crystal	space group	case	theory	remark	result
GeTa2Te6	C2/m	-	r2SCAN+rVV10	-	density 7.41 g/cm³; energy above competing phases 132 meV/atom; cohesive energy 4.18 eV/atom; states at Fermi level 0.46 per eV per atom
In2Sn2Bi	P-3m1	-	r2SCAN+rVV10	-	resistivity times mean free path along worst axis 11.3 ×10⁻¹⁶ Ω m²
Mg2NbN3	C2/c	Nb on Mg's site	r2SCAN with HSE06 band edges	further charges may be stable	zero phonon line (hole capture at charge +2) 1.47 eV; relaxation energy (hole capture at charge +2) 0.42 eV; mean phonon energy (hole capture at charge +2) 73 meV; lower bound on the Huang Rhys factor (hole capture at charge +2) 5.7; classical barrier to nonradiative capture (hole capture at charge +2) 0.67 eV; emission peak if radiative (hole capture at charge +2) 1.06 eV
L12 PuAl₃	-	-	r²SCAN	-	field gradient Vzz (Al) 2.36 ×10²¹ V/m²; field gradient's asymmetry (Al) 0.36; quadrupole coupling size (Al) 8.36 MHz; highest NQR line (Al) 2.45 MHz
orthorhombic LaOS (201)/cubic BaSnO₃ (100)	-	-	r2SCAN+rVV10 with HSE06 band edges	-	valence offset (film less substrate) 2.57 eV; conduction offset (film less substrate) 2.50 eV
trigonal CsLiNbCl₆	P3̄1c, No. 163	-	r2SCAN+rVV10	-	field gradient's asymmetry (Nb) 0.00; quadrupole coupling size (Nb) 127 MHz; highest NQR line (Nb) 21.1 MHz; field gradient Vzz (Cl) 8.00 ×10²¹ V/m²; field gradient's asymmetry (Cl) 0.37; quadrupole coupling size (Cl) 15.8 MHz
triclinic C₉H₇CrNO₃	P1̄, No. 2	-	r2SCAN+rVV10	-	hole mass (along [10−1]) 16 m_e
ZnCd3Se2Te2	Amm2	-	PBEsol	-	computed smallest direct gap 0.440 eV
Ga2Se5	C2	-	r2SCAN+rVV10	-	shear modulus 14 GPa; Young's modulus 33 GPa
triclinic Ba₄FePu₃O₁₂	P1̄, No. 2	-	r2SCAN+U	-	mean electron mass 23.00 electron masses
CoPO4	Pna21	-	r2SCAN+U	-	vibrational free energy (50 K) 88 meV/atom; vibrational free energy (100 K) 86 meV/atom; vibrational free energy (200 K) 76 meV/atom; vibrational free energy (298 K) 59 meV/atom; vibrational free energy (600 K) -23 meV/atom; vibrational free energy (1000 K) -183 meV/atom
rhombohedral Pd₂Ni₃Sn₂	R3̄m, No. 166	-	MACE-MPA-0 (machine-learned potential)	-	lowest optical phonon at the zone centre (negative if imaginary) 62.45 cm⁻¹